Calculated properties

## Cr3Nb6O11 (P-3m1)
r2SCAN+U results
net spin moment: 0.2 μ_B/atom

## FeLi4O6Pd (C2)
r2SCAN+U results
Fe–O nearest-neighbor distance: 1.87 Å
Pd–O nearest-neighbor distance: 1.99 Å
Li–O nearest-neighbor distance: 2.03 Å